First-principles data

According to PET-OMAD-S (machine-learned potential), Au3In3S3Te2Se (Cm) has a unit cell volume (Z = 2) of 665.8 Å³.
At the DFT (PBEsol) level, BaSr2Ga3Sn3H3 (R3) shows a unit cell volume (hexagonal axes, Z = 3) of 788.9 Å³.